First-principles data

- La8AsP3Te4 (space group R-3m): r2SCAN+rVV10 width of hyperbolic range 0.11 eV, mean interband ε2 from 800 to 2500 nm 5.5
- C19H18FNO (space group P21): r2SCAN+rVV10 electrons per atom (filled shells, C 2p) 2.8, band centre from the valence band top (filled shells, C 2p) -4.60 eV, electrons per atom (filled shells, H 1s) 0.7, band centre from the valence band top (filled shells, H 1s) -5.43 eV, electrons per atom (filled shells, O 2p) 4.6, band centre from the valence band top (filled shells, O 2p) -2.91 eV